Simulation summary

CsRbBr2F2 (I4mm, no. 107), at 4 GPa
functional: DFT (PBEsol)
frequency of the lowest Γ-point optical mode (negative values denote imaginary frequencies): 31.50 cm-1
relative permittivity ε_r (electronic contribution, averaged over directions): 3.196
static refractive index n(0) averaged over directions: 1.788
refractive index difference n_e − n_o: 0.442

Y-Hf-Ti-Ir compound Y2HfTi3Ir4 (C222, no. 21), +1.6% uniaxial deformation along [100], cell otherwise fixed
functional: r2SCAN meta-GGA
frequency of the lowest Γ-point optical mode (negative values denote imaginary frequencies): 62.86 cm-1